Calculated properties

PET-OMat-S (machine-learned potential) gives Sc2MnTiO6 (space group R3) a mean atomic volume of 11.6 Å³/atom.
HSE06 gives ordered Ta0.5Nb1.5P3O12 (space group R3, no. 146) a theoretical minimum direct band gap of 0.78 eV.
r2SCAN predicts that La2N2S (space group C2/c) has a N–N nearest-neighbor distance of 1.38 Å, a shortest La–N bond length of 2.28 Å and a shortest La–S bond length of 2.99 Å.
r2SCAN gives BaAg2CuV2O8 (space group P-1, no. 2) an average atomic basin volume of silver from Bader analysis of 18.0 Å^3, an average atomic basin volume of barium from Bader analysis of 23.2 Å^3, an average atomic basin volume of copper from Bader analysis of 9.5 Å^3, an average atomic basin volume of vanadium from Bader analysis of 7.3 Å^3 and an average atomic basin volume of oxygen from Bader analysis of 13.5 Å^3.
r2SCAN predicts that a random alloy of Cu2ZnSi0.25Sn0.75S4 (space group Pmn21) has a ΔHf of -0.59 eV atom⁻¹.
r2SCAN predicts that Sc3Ir4Sn (space group R-3m, no. 166) has a resistivity–mean free path product along the worst axis of 20.9 ×10⁻¹⁶ Ω m² and a spin polarization of the current of 92 %.
HLE17 gives a neutral Mg-on-Al antisite defect (Mg_Al) in Mg3Y3Pt2Al (space group P31m, no. 157) (54-atom cell) an electronic DOS in a window of about ±0.4 eV centered on the Fermi energy of 0.719 states/eV per atom.
HSE06 predicts that Sc7InO12 (space group Pm, no. 6) (remark: doubtful: it includes the strain energy of another functional's geometry) has a ΔHf of -3.30 eV atom⁻¹.